[HSE06 hybrid DFT] SrZrP2O8 [P-3, trigonal]: lowest zone-centre optic mode frequency (negative when imaginary) = -54.45 cm^-1